First-principles data

Within r²SCAN, BaLa2Ga6 [P6/mmm] is found to have an optical dielectric constant (real part, 633 nm) of 4.9 and an Im(ε) at 633 nm of 11. Within r²SCAN, AgAu2Zn8 [Immm] is found to have an optical dielectric constant (real part, 633 nm) of -21 and an Im(ε) at 633 nm of 19. Ta2NbGa [P4/mmm] was studied in r²SCAN, where its optical dielectric constant (real part, 633 nm) equals 4.0 and its Im(ε) at 633 nm equals 26. MnFe3 [Imm2] was studied in r²SCAN, where its optical dielectric constant (real part, 633 nm) equals -1.0 and its Im(ε) at 633 nm equals 17. Mg5Ag4Au [P4/mmm] was studied in r²SCAN, where its optical dielectric constant (real part, 633 nm) equals -18 and its Im(ε) at 633 nm equals 21. Within r²SCAN, SrCu2Si2 [I4/mmm] is found to have an optical dielectric constant (real part, 633 nm) of 0.66 and an Im(ε) at 633 nm of 8.2. Within r²SCAN, YAlGe [P-6m2] is found to have an optical dielectric constant (real part, 633 nm) of -2.2 and an Im(ε) at 633 nm of 31. Within r²SCAN, Rh3Sn [I4/mmm] is found to have an optical dielectric constant (real part, 633 nm) of -6.1 and an Im(ε) at 633 nm of 38. LaNi2 [I41/amd] was studied in r²SCAN, where its optical dielectric constant (real part, 633 nm) equals 3.1 and its Im(ε) at 633 nm equals 29. ZrFe4Sn [F-43m] was studied in r²SCAN, where its optical dielectric constant (real part, 633 nm) equals -3.0 and its Im(ε) at 633 nm equals 32. Mg4Pd2Zn [P4/mmm] was studied in r²SCAN, where its optical dielectric constant (real part, 633 nm) equals -17 and its Im(ε) at 633 nm equals 9.9. Within r²SCAN, VAlB4 [Immm] is found to have an optical dielectric constant (real part, 633 nm) of 1.9 and an Im(ε) at 633 nm of 14. Within r²SCAN, AcNi3Cu2 [P6/mmm] is found to have an optical dielectric constant (real part, 633 nm) of -1.4 and an Im(ε) at 633 nm of 21. Within r2SCAN+rVV10, La3InTe2 [Immm] is found to have an optical dielectric constant (real part, 633 nm) of 0.71 and an Im(ε) at 633 nm of 8.9. Within r²SCAN, CaAg10Ga2 [Fmmm] is found to have an optical dielectric constant (real part, 633 nm) of -19 and an Im(ε) at 633 nm of 10. Within r²SCAN, 4H-Au [P63/mmc] is found to have an optical dielectric constant (real part, 633 nm) of -9.8 and an Im(ε) at 633 nm of 2.9. Within r²SCAN, Hf4Ru3Cu [Pmmm] is found to have an optical dielectric constant (real part, 633 nm) of 1.2 and an Im(ε) at 633 nm of 23. Within r²SCAN, Ag15InAl4 [P4/mmm] is found to have an optical dielectric constant (real part, 633 nm) of -18 and an Im(ε) at 633 nm of 13. Within r²SCAN, Pt2SbAs [P3m1] is found to have an optical dielectric constant (real part, 633 nm) of -3.3 and an Im(ε) at 633 nm of 24. Within r²SCAN, Sc4Ni5Zn [P4/mmm] is found to have an optical dielectric constant (real part, 633 nm) of -1.4 and an Im(ε) at 633 nm of 9.6. Ca2Pt4GeAs3 [P-4m2] was studied in r²SCAN, where its optical dielectric constant (real part, 633 nm) equals -5.8 and its Im(ε) at 633 nm equals 12. Within r²SCAN, Sr2Au4InGe3 [P-4m2] is found to have an optical dielectric constant (real part, 633 nm) of -3.0 and an Im(ε) at 633 nm of 12. Ca2RhIr4B4 [Fmmm] was studied in r²SCAN, where its optical dielectric constant (real part, 633 nm) equals 4.5 and its Im(ε) at 633 nm equals 17. Y5NS5 [C2/m] was studied in r²SCAN, where its optical dielectric constant (real part, 633 nm) equals 0.83 and its Im(ε) at 633 nm equals 1.4.